- Ba2Ca4N (I4/mmm): r2SCAN energy above the hull (EAH) 62 meV atom⁻¹, cohesive energy 2.78 eV atom⁻¹, D(E_F) 0.59 per eV per atom, Sommerfeld constant without mass enhancement 9.66 mJ/(mol K²), crystallographic density D_x 2.55 g/cc
- Pd3Gd (Pm-3m, cubic): r2SCAN energy above the hull (EAH) 0.0 meV atom⁻¹, cohesive energy 4.93 eV atom⁻¹, D(E_F) 0.27 per eV per atom, Sommerfeld constant without mass enhancement 2.56 mJ/(mol K²), crystallographic density D_x 11.36 g/cc
- Au2Pd3Ca8 (Cmmm, orthorhombic): r2SCAN energy above the hull (EAH) 51 meV atom⁻¹, cohesive energy 3.36 eV atom⁻¹, D(E_F) 0.39 per eV per atom, Sommerfeld constant without mass enhancement 12.0 mJ/(mol K²), crystallographic density D_x 4.81 g/cc, spin-orbit-corrected formation energy per atom -0.608 eV atom⁻¹
- PaCm2O6 (Immm): r2SCAN energy above the hull (EAH) 0.0 meV atom⁻¹, cohesive energy 7.06 eV atom⁻¹, D(E_F) 0.25 per eV per atom, Sommerfeld constant without mass enhancement 0.72 ×10⁻⁴ k_B/K per atom, crystallographic density D_x 11.31 g/cc, net magnetic moment 13 μB per formula unit